{"formula": "Eu5Cd2Sb5F", "sg": "Cmcm", "xc": "r2SCAN+rVV10", "energy above the convex hull [meV/atom]": 0.0, "energy of cohesion [eV per atom]": 3.66, "total density of states (TDOS) at E_F [per eV per atom]": 0.33, "bare linear specific-heat coefficient γ_b [mJ/(mol K²)]": 10.3, "theoretical density [g/cc]": 7.32, "formation energy E_f calculated with spin–orbit coupling (SOC) [eV per atom]": -1.396}
{"formula": "IrCo4Ni", "sg": "C2", "xc": "PBEsol+DMFT", "Sommerfeld coefficient γ [mJ/(mol K²)]": 61.02}
{"formula": "hexagonal LaCu₂Ga intermetallic", "sg": "P6₃/mmc", "xc": "r2SCAN meta-GGA", "energy above the convex hull [meV/atom]": 47, "energy of cohesion [eV per atom]": 3.99, "total density of states (TDOS) at E_F [per eV per atom]": 0.76, "bare linear specific-heat coefficient γ_b [mJ/(mol K²)]": 7.20, "theoretical density [g/cc]": 7.14}
{"formula": "tetragonal Mg₂RhPd₂Zn₅ intermetallic", "sg": "P4/mbm", "xc": "r2SCAN meta-GGA", "energy above the convex hull [meV/atom]": 72, "energy of cohesion [eV per atom]": 2.85, "total density of states (TDOS) at E_F [per eV per atom]": 0.32, "bare linear specific-heat coefficient γ_b [mJ/(mol K²)]": 7.6, "theoretical density [g/cc]": 7.45}
{"formula": "monoclinic potassium magnesium zinc selenide K₂MgZn₂Se₄", "sg": "C2/m", "xc": "r2SCAN+rVV10", "constant-volume heat capacity at 50 K [J/(mol K)]": 89.1, "constant-volume heat capacity at 100 K [J/(mol K)]": 162.9, "constant-volume heat capacity at 200 K [J/(mol K)]": 205.2, "constant-volume heat capacity at 298 K [J/(mol K)]": 215.1, "constant-volume heat capacity at 600 K [J/(mol K)]": 222.3, "constant-volume heat capacity at 1000 K [J/(mol K)]": 223.2}
{"formula": "cubic MnFe₁₅ intermetallic", "sg": "Pm3̄m", "xc": "r2SCAN meta-GGA", "S_vib(50 K) [J/(mol K)]": 16, "S_vib(100 K) [J/(mol K)]": 94, "S_vib(200 K) [J/(mol K)]": 277, "S_vib(298 K) [J/(mol K)]": 414, "S_vib(600 K) [J/(mol K)]": 678, "S_vib(1000 K) [J/(mol K)]": 880}
{"formula": "triclinic rubidium neptunium fluoride Rb₅Np₂F₁₂", "sg": "P1̄", "xc": "r2SCAN+U", "energy above the convex hull [meV/atom]": 49, "total density of states (TDOS) at E_F [per eV per atom]": 0.49, "bare linear specific-heat coefficient γ_b [mJ/(mol K²)]": 21.8, "theoretical density [g/cc]": 4.90, "DOS at E_F with SOC [per eV per atom]": 0.52}
{"formula": "tetragonal tantalum gallium silicide Ta₄GaSi", "sg": "I422", "xc": "r2SCAN meta-GGA", "energy above the convex hull [meV/atom]": 25, "energy of cohesion [eV per atom]": 7.01, "total density of states (TDOS) at E_F [per eV per atom]": 0.48, "bare linear specific-heat coefficient γ_b [mJ/(mol K²)]": 6.72, "theoretical density [g/cc]": 13.88, "formation energy E_f calculated with spin–orbit coupling (SOC) [eV per atom]": -0.468}
{"formula": "cubic nickel silver nitride Ni₃AgN", "sg": "Pm3̄m", "xc": "r2SCAN meta-GGA", "energy above the convex hull [meV/atom]": 9, "energy of cohesion [eV per atom]": 4.32, "total density of states (TDOS) at E_F [per eV per atom]": 0.64, "bare linear specific-heat coefficient γ_b [mJ/(mol K²)]": 7.60, "theoretical density [g/cc]": 9.07}
{"formula": "Pt6AuZn5", "sg": "Immm", "xc": "r2SCAN, harmonic, at constant volume", "molar heat capacity at constant volume at 298 K (harmonic, r²SCAN) [J/(mol K)]": 288}
{"formula": "rhombohedral Au₃Pt₉Sb₁₆Y₃Zr₉", "sg": "R3", "xc": "a learned potential, harmonic, on a structure that the potential relaxed and DFT didn't", "edge ratio ν_high/ν_low of the lowest-lying vibrational band gap predicted by an ML potential (1 for a gapless spectrum)": 1.09, "zero-point energy from a machine-learned potential [meV/atom]": 25.0, "vibrational entropy at 298 K by a learned potential [J/(mol K)]": 1528}
{"formula": "Cs3Y2PaS6", "sg": "C2/m", "xc": "r2SCAN+rVV10", "energy above the convex hull [meV/atom]": 23, "energy of cohesion [eV per atom]": 5.04, "total density of states (TDOS) at E_F [per eV per atom]": 0.45, "bare linear specific-heat coefficient γ_b [mJ/(mol K²)]": 12.7, "theoretical density [g/cc]": 4.82, "formation energy E_f calculated with spin–orbit coupling (SOC) [eV per atom]": -2.014}
{"formula": "monoclinic BaIrO3", "sg": "C2/m", "xc": "r2SCAN meta-GGA", "energy above the convex hull [meV/atom]": 11, "energy of cohesion [eV per atom]": 5.35, "total density of states (TDOS) at E_F [per eV per atom]": 0.31, "bare linear specific-heat coefficient γ_b [mJ/(mol K²)]": 3.65, "theoretical density [g/cc]": 8.94, "formation energy E_f calculated with spin–orbit coupling (SOC) [eV per atom]": -1.835, "experiment": "BaIrO3 (3C): Sommerfeld coefficient = 6.85 mJ/(mol K²) (low-temperature specific heat); BaIrO3 (9R, C2/m): density = 8.84 g/cm³ (crystallographic density)"}
{"formula": "Rh2CuAl8", "sg": "C2/m", "xc": "r2SCAN meta-GGA", "energy above the convex hull [meV/atom]": 87, "energy of cohesion [eV per atom]": 4.44, "total density of states (TDOS) at E_F [per eV per atom]": 0.26, "bare linear specific-heat coefficient γ_b [mJ/(mol K²)]": 6.7, "theoretical density [g/cc]": 4.91}
{"formula": "tetragonal HfZrZn₂ intermetallic", "sg": "P4/mmm", "xc": "r2SCAN meta-GGA", "energy above the convex hull [meV/atom]": 19, "energy of cohesion [eV per atom]": 4.03, "total density of states (TDOS) at E_F [per eV per atom]": 0.20, "bare linear specific-heat coefficient γ_b [mJ/(mol K²)]": 1.84, "theoretical density [g/cc]": 9.24, "formation energy E_f calculated with spin–orbit coupling (SOC) [eV per atom]": -0.279}
{"formula": "orthorhombic Au₂CuGa intermetallic", "sg": "Amm2", "xc": "r2SCAN meta-GGA", "energy above the convex hull [meV/atom]": 46, "energy of cohesion [eV per atom]": 3.49, "total density of states (TDOS) at E_F [per eV per atom]": 0.26, "bare linear specific-heat coefficient γ_b [mJ/(mol K²)]": 2.40, "theoretical density [g/cc]": 14.14, "formation energy E_f calculated with spin–orbit coupling (SOC) [eV per atom]": -0.100}
{"formula": "tetragonal Fe₃GeN", "sg": "P4̄m2", "xc": "r2SCAN meta-GGA", "energy above the convex hull [meV/atom]": 115, "energy of cohesion [eV per atom]": 4.52, "total density of states (TDOS) at E_F [per eV per atom]": 0.46, "bare linear specific-heat coefficient γ_b [mJ/(mol K²)]": 5.40, "theoretical density [g/cc]": 7.35}
{"formula": "magnesium oxide MgO", "xc": "r2SCAN meta-GGA", "constant-volume heat capacity at 50 K [J/(mol K)]": 0.8, "constant-volume heat capacity at 100 K [J/(mol K)]": 7.8, "constant-volume heat capacity at 200 K [J/(mol K)]": 26.4, "constant-volume heat capacity at 298 K [J/(mol K)]": 36.6, "constant-volume heat capacity at 600 K [J/(mol K)]": 46.0, "constant-volume heat capacity at 1000 K [J/(mol K)]": 48.4, "experiment": "heat capacity = 35.4 J/(mol K) (300 K)"}
{"formula": "orthorhombic vanadium aluminum boride V₂AlB₂", "sg": "Cmmm", "case": "constrained to the Mn₂AlB₂ lattice", "xc": "PBEsol+DMFT", "Sommerfeld coefficient γ [mJ/(mol K²)]": 18.900}
{"formula": "CsEu(NH2)3", "sg": "C2/c", "xc": "r2SCAN meta-GGA", "energy above the convex hull [meV/atom]": 0.0, "energy of cohesion [eV per atom]": 3.40, "total density of states (TDOS) at E_F [per eV per atom]": 0.18, "bare linear specific-heat coefficient γ_b [mJ/(mol K²)]": 4.6, "theoretical density [g/cc]": 3.64, "experiment": "density = 3.68 g/cm³ (distorted perovskite, single crystal, direct density measurement)"}
{"formula": "cubic Os₃Sn₇ intermetallic", "sg": "Im3̄m", "xc": "r2SCAN meta-GGA", "energy above the convex hull [meV/atom]": 52, "energy of cohesion [eV per atom]": 4.67, "total density of states (TDOS) at E_F [per eV per atom]": 0.56, "bare linear specific-heat coefficient γ_b [mJ/(mol K²)]": 13.2, "theoretical density [g/cc]": 11.1, "formation energy E_f calculated with spin–orbit coupling (SOC) [eV per atom]": 0.068}
{"formula": "cubic ZrNi₄Zn intermetallic", "sg": "F4̄3m", "xc": "r2SCAN meta-GGA", "constant-volume heat capacity at 50 K [J/(mol K)]": 34.8, "constant-volume heat capacity at 100 K [J/(mol K)]": 87.0, "constant-volume heat capacity at 200 K [J/(mol K)]": 127.2, "constant-volume heat capacity at 298 K [J/(mol K)]": 138.6, "constant-volume heat capacity at 600 K [J/(mol K)]": 147.0, "constant-volume heat capacity at 1000 K [J/(mol K)]": 148.8}
{"formula": "BaCu3Pd4O12", "sg": "Im-3", "xc": "r2SCAN meta-GGA", "energy above the convex hull [meV/atom]": 33, "energy of cohesion [eV per atom]": 4.04, "total density of states (TDOS) at E_F [per eV per atom]": 0.38, "bare linear specific-heat coefficient γ_b [mJ/(mol K²)]": 17.8, "theoretical density [g/cc]": 7.30}
{"formula": "hexagonal SrIr₃Al₂ intermetallic", "sg": "P6/mmm", "xc": "r2SCAN meta-GGA", "energy above the convex hull [meV/atom]": 106, "energy of cohesion [eV per atom]": 5.76, "total density of states (TDOS) at E_F [per eV per atom]": 0.54, "bare linear specific-heat coefficient γ_b [mJ/(mol K²)]": 7.68, "theoretical density [g/cc]": 11.28, "formation energy E_f calculated with spin–orbit coupling (SOC) [eV per atom]": -0.691}
{"formula": "BaAuAl2Ge", "sg": "I4mm", "xc": "r2SCAN meta-GGA", "energy above the convex hull [meV/atom]": 0.0, "energy of cohesion [eV per atom]": 3.91, "total density of states (TDOS) at E_F [per eV per atom]": 0.28, "bare linear specific-heat coefficient γ_b [mJ/(mol K²)]": 3.35, "theoretical density [g/cc]": 6.81, "formation energy E_f calculated with spin–orbit coupling (SOC) [eV per atom]": -0.628}
{"formula": "trigonal RhPt₄Cu₇ intermetallic", "sg": "P3̄m1", "xc": "r2SCAN meta-GGA", "energy above the convex hull [meV/atom]": 53, "energy of cohesion [eV per atom]": 4.72, "total density of states (TDOS) at E_F [per eV per atom]": 0.47, "bare linear specific-heat coefficient γ_b [mJ/(mol K²)]": 13.3, "theoretical density [g/cc]": 13.93, "formation energy E_f calculated with spin–orbit coupling (SOC) [eV per atom]": -0.098}
{"formula": "monoclinic molybdenum phosphide MoP₂", "sg": "P2₁", "xc": "PBEsol+DMFT", "Sommerfeld coefficient γ [mJ/(mol K²)]": 1.443}
{"formula": "ZrTiMn2Co2", "sg": "Pc", "xc": "PBEsol+DMFT", "Sommerfeld coefficient γ [mJ/(mol K²)]": 32.496}
{"formula": "TaBS", "sg": "R-3m", "xc": "r2SCAN+rVV10", "energy above the convex hull [meV/atom]": 17, "energy of cohesion [eV per atom]": 6.95, "total density of states (TDOS) at E_F [per eV per atom]": 0.15, "bare linear specific-heat coefficient γ_b [mJ/(mol K²)]": 1.08, "theoretical density [g/cc]": 8.85, "formation energy E_f calculated with spin–orbit coupling (SOC) [eV per atom]": -1.034}
{"formula": "tetragonal titanium zinc germanide Ti₂ZnGe", "sg": "I4/mmm", "xc": "PBEsol+DMFT", "Sommerfeld coefficient γ [mJ/(mol K²)]": 9.704}
{"formula": "HfZr2Ru5B2", "sg": "P4/mbm", "xc": "r2SCAN meta-GGA", "energy above the convex hull [meV/atom]": 0.0, "energy of cohesion [eV per atom]": 6.87, "total density of states (TDOS) at E_F [per eV per atom]": 0.54, "bare linear specific-heat coefficient γ_b [mJ/(mol K²)]": 12.8, "theoretical density [g/cc]": 10.5, "formation energy E_f calculated with spin–orbit coupling (SOC) [eV per atom]": -0.714}
{"formula": "tetragonal MoRhPd intermetallic", "sg": "I4mm", "xc": "r2SCAN meta-GGA", "energy above the convex hull [meV/atom]": 63, "energy of cohesion [eV per atom]": 5.16, "total density of states (TDOS) at E_F [per eV per atom]": 0.90, "bare linear specific-heat coefficient γ_b [mJ/(mol K²)]": 6.36, "theoretical density [g/cc]": 11.54}